Simulation summary

Task: estimate the AM05 result for rhombohedral LuGaAl₂O₆ (R3m, #160).
Answer: volume of the unit cell (hexagonal axes, 30 atoms) 316.7 Å³ and volume per atom 10.56 Å³

Q: What does PET-OMat-S (machine-learned potential) give for Pd5Mn (Cmmm)?
A: The unit-cell volume (12 atoms) is 181.8 Å³.

Q: What does r²SCAN+D3(BJ)-ATM give for triclinic C₁₂H₈N₂Te₄ (P-1, #2)?
A: The cell volume V (Z = 1) is 339.6 Å³ and the volume per atom is 13.06 Å³.

Task: estimate the PW91 result for Pt2Si (P-62m).
Answer: unit-cell volume (9 atoms) 134.8 Å³

Task: estimate the r²SCAN result for monoclinic Ag₂SeS (Cm, #8).
Answer: unit cell volume 165.7 Å³ and number of formula units Z 2

Task: estimate the PBEsol result for tetragonal Rh₄Co₅ (I4/mmm, #139).
Answer: volume of the conventional unit cell 213.9 Å³ and number of atoms in the cell 18

Q: What does r²SCAN give for Co2Ni6Be3ZnSi4 (F-43m)?
A: The unit cell volume is 1292 Å³ and the number of atoms in the cell is 128.

Task: estimate the BEEF-vdW result for cubic Ba₂ZrGeO₆ (Fm-3m, #225).
Answer: cell volume 547.0 Å³ and number of formula units Z 4

Task: estimate the vdW-DF3-opt2 result for zircon-type ScPO4 (I41/amd).
Answer: conventional cell volume 252.2 Å³ and number of atoms in the cell 24

Q: What does PET-OMat-S+D3(BJ) (machine-learned potential) give for rhombohedral InGa₄PAs₄ (R3m, #160)?
A: The cell volume (hexagonal axes, 30 atoms) is 703.9 Å³.

Q: What does SevenNet-0 (machine-learned potential) give for tetragonal Sr₂MgAl (P4mm, #99)?
A: The cell volume (Z = 1) is 141.7 Å³ and the volume per atom is 35.43 Å³.

Task: estimate the PBE result for cubic PtCu₃ (Pm-3m, #221).
Answer: unit cell volume 51.60 Å³ and number of formula units Z 1

Q: What does MACE-MPA-0 (machine-learned potential) give for tetragonal RhAg₈ (I4/mmm, #139)?
A: The unit-cell volume is 314.9 Å³ and the number of formula units Z is 2.

Q: What does HSE06 give for monoclinic Sc₆GeTe₃S₂ (C2, #5)?
A: The unit-cell volume (24 atoms) is 525.1 Å³.

Task: estimate the r²SCAN+rVV10 result for hexagonal LaCd₃P₃ (P6₃/mmc, #194).
Answer: cell volume V (14 atoms) 336.8 Å³

Q: What does GFN1-xTB (tight binding) give for Sn3Ge (C2/c)?
A: The volume of the unit cell is 336.8 Å³ and the number of formula units Z is 4.

Q: What does SevenNet-l3i5 (machine-learned potential) give for monoclinic YCO (C2/m, #12)?
A: The unit cell volume (12 atoms) is 171.9 Å³.

Task: estimate the r²SCAN result for cubic NaPbCoH₆ (F-43m, #216).
Answer: unit cell volume 373.2 Å³ and number of formula units Z 4

Task: estimate the HSE06+D3 result for orthorhombic BS (Fmm2, #42).
Answer: cell volume 222.7 Å³ and number of atoms in the cell 16

Q: What does r²SCAN give for trigonal RaPt₂O₆ (P-31m, #162)?
A: The unit cell volume (Z = 1) is 142.9 Å³.

Q: What does SevenNet-l3i5 (machine-learned potential) give for NiAs-type CrAs (P6₃/mmc, #194)?
A: The unit-cell volume (Z = 2) is 65.11 Å³ and the volume per atom is 16.28 Å³.

Task: estimate the r²SCAN+D3(BJ) result for tetragonal Hf₄MoPd (P4/mmm, #123).
Answer: cell volume V (6 atoms) 113.6 Å³

Q: What does LDA give for rhombohedral BaMgCu₂ (R-3m, #166)?
A: The volume of the conventional unit cell (hexagonal axes, 12 atoms) is 274.2 Å³ and the volume per atom is 22.85 Å³.

Q: What does PET-OMAD-S (machine-learned potential) give for wurtzite AlSb?
A: The volume of the unit cell is 116.5 Å³, the number of formula units Z is 2 and the volume per atom is 29.12 Å³.

Task: estimate the PBE result for hexagonal Li₂PdPt (P-6m2, #187).
Answer: unit cell volume 56.00 Å³, number of formula units Z 1 and volume per atom 14.00 Å³

Task: estimate the SevenNet-0 (machine-learned potential) result for hexagonal SrIn₂ (P6₃/mmc, #194).
Answer: cell volume (6 atoms) 183.8 Å³

Q: What does r²SCAN+rVV10 give for hexagonal La₇Lu (P6₃/mmc, #194)?
A: The conventional cell volume is 560.2 Å³, the number of atoms in the cell is 16 and the volume per atom is 35.01 Å³.

Q: What does PET-OMat-S (machine-learned potential) give for rhombohedral MnGe₄SSe₄ (R3m, #160) (remark: not the ground state)?
A: The cell volume (hexagonal axes) is 679.2 Å³ and the number of formula units Z is 3.

Q: What does HSE06 give for rhombohedral TiBi₂RuO₆ (R3, #146)?
A: The volume of the conventional unit cell (hexagonal axes, 30 atoms) is 364.9 Å³ and the volume per atom is 12.16 Å³.

Q: What does r²SCAN give for rhombohedral BaHgO₂ (R-3m, #166)?
A: The volume of the unit cell (hexagonal axes, Z = 3) is 286.0 Å³.

Q: What does TPSS give for triclinic CaMg₃Nb₂N₆ (P1, #1)?
A: The conventional cell volume is 158.7 Å³ and the number of atoms in the cell is 12.

Task: estimate the optB86b-vdW result for tetragonal HfPtPd₂ (I4/mmm, #139).
Answer: volume of the unit cell 127.8 Å³ and number of formula units Z 2